Calculated properties

formula  symmetry  case  method  formation energy of the ionised donor at the conduction-band bottom [eV]
Ag<sub>3</sub>TiTaS<sub>6</sub>  P3, no. 143  Cl on the S site  derived from HSE06, and from the study of a defect (r2SCAN+rVV10, against HSE06's band edges, with one trapped carrier's self-interaction removed)  0.97
MgZnSn2As4  I-4  Se on As's site  derived from HSE06, and from a hydrogen-like model (on r2SCAN+rVV10's band mass), and from the study of a defect (r2SCAN+rVV10, against HSE06's band edges)  1.45